crystal  space group  method  result
hexagonal LaScZn4 intermetallic  P6/mmm  LDA  unit cell volume 113.3 Å³; number of atoms in the cell 6; volume per atom 18.89 Å³
Fe8Ti3O16  P2/m  r2SCAN+U  unit cell volume 306.4 Å³; number of atoms in the cell 27; volume per atom 11.35 Å³
cubic chromium iron nickel sulfide CrFeNi4S8  F-43m  GGA-PBE  unit cell volume (Z = 4) 851.6 Å³
B3 aluminium arsenide  -  GGA-PBE  unit cell volume (Z = 4) 188.5 Å³
monoclinic Ba4Mg3Ga2 intermetallic  C2/m  r²SCAN  unit cell volume 655.4 Å³; number of formula units Z 2; volume per atom 36.41 Å³
cubic barium chromium niobium oxide Ba4CrNb3O12  Im-3m  r2SCAN+U  volume of the conventional unit cell (40 atoms) 539.2 Å³; volume per atom 13.48 Å³
orthorhombic scandium titanium ruthenium silicide Sc2TiRu3Si3  Amm2  r2SCAN+rVV10  unit-cell volume (18 atoms) 266.5 Å³
orthorhombic PbZn4S3Se2  Imm2  r²SCAN  volume of the unit cell (Z = 2) 467.4 Å³
pre-perovskite PbTiO3  I4/m  r²SCAN  volume of the conventional unit cell (Z = 8) 588.4 Å³; volume per atom 14.71 Å³
cubic strontium zirconium titanium oxide Sr2ZrTiO6  Fm-3m  PET-OMat-S+D3(BJ) (machine-learned potential)  volume of the conventional unit cell 524.0 Å³; number of atoms in the cell 40
rhombohedral Sn7Ge6Si  R3m  r²SCAN  unit cell volume (hexagonal axes, Z = 3) 1202 Å³
tetragonal MgY2Cu intermetallic  P4/mmm  HISS  cell volume V (Z = 1) 99.64 Å³
In3GaSb4  P-4m2  GGA-PBEsol  cell volume 264.5 Å³; number of atoms in the cell 8; volume per atom 33.06 Å³
monoclinic lanthanum copper iron oxide La2CuFeO6  P21/c  r2SCAN+U  conventional cell volume 236.8 Å³; number of atoms in the cell 20; volume per atom 11.84 Å³
rhombohedral Sm2Fe15In2 intermetallic  R-3m  GGA-PBE  unit cell volume (hexagonal axes) 828.2 Å³; number of atoms in the cell 57
ZnCoPu2O8  Cmmm  r2SCAN+U  unit cell volume (Z = 2) 293.5 Å³
triclinic Si3GeS8  P1  r2SCAN+D3(BJ)  volume of the conventional unit cell 278.5 Å³; number of formula units Z 1
monoclinic Au10CdSn intermetallic  C2  GGA-PBE  unit cell volume (24 atoms) 451.6 Å³; volume per atom 18.82 Å³
trigonal calcium silver telluride CaAg2Te2  P-3m1  r²SCAN  unit cell volume 138.1 Å³; number of atoms in the cell 5
Zr3HfO8  Pmm2  SevenNet-0 (machine-learned potential)  unit cell volume 139.5 Å³; number of atoms in the cell 12
monoclinic Ru2Ni3 intermetallic  C2/m  GGA-PBEsol  unit-cell volume 118.3 Å³; number of formula units Z 2
CaYScTe2Se2  P2/m  PET-OMat-S+D3(BJ) (machine-learned potential)  unit cell volume 199.8 Å³; number of formula units Z 1; volume per atom 28.55 Å³
orthorhombic nickel aluminum silicide Ni9Al6Si10  Imm2  GGA-PBEsol  volume of the unit cell 653.5 Å³; number of formula units Z 2
orthorhombic La6AgAu3 intermetallic  Amm2  r²SCAN  unit-cell volume (Z = 2) 579.5 Å³
NiSiSe  Pca21  r2SCAN+rVV10  conventional cell volume (Z = 4) 182.8 Å³; volume per atom 15.23 Å³
beta-lutetium disilicate  -  PET-MAD-S 1.6 (machine-learned potential)  cell volume V (22 atoms) 275.0 Å³
hexagonal lithium cesium tungstate  P63  HSE  volume of the unit cell 870.2 Å³; number of formula units Z 6; volume per atom 20.72 Å³
Au2HgSiSSe3  Cm  r²SCAN  cell volume 406.0 Å³; number of formula units Z 2
tetragonal erbium iridium silicide ErIr2Si2  I4/mmm  MACE-MPA-0 (machine-learned potential)  cell volume (Z = 2) 164.8 Å³
trigonal RePt2 intermetallic  P-3m1  optB86b-vdW  unit cell volume 45.21 Å³; number of atoms in the cell 3
MgBi2Te4  R-3m  optPBE-vdW  cell volume (hexagonal axes, 21 atoms) 712.2 Å³
orthorhombic ReOsIr intermetallic  Pnma  GGA-PBE  cell volume 173.8 Å³; number of atoms in the cell 12